[r²SCAN] Ir2NZr4 (Fd-3m): zirconium 4d occupation number per atom = 2.9, centre of gravity of the occupied Zr 4d states with respect to the Fermi energy = -2.76 eV, iridium 5d occupation number per atom = 7.9, centre of gravity of the occupied Ir 5d states with respect to the Fermi energy = -3.11 eV, nitrogen 2p occupation number per atom = 4.1, centre of gravity of the occupied N 2p states with respect to the Fermi energy = -4.68 eV
[r²SCAN] Co5Ir4 (I4/mmm): Ir-projected spin moment magnitude from a calculation with spin-orbit coupling = 0.25 μB, total spin moment M_spin with spin–orbit coupling (SOC) = 9.89 μB per formula unit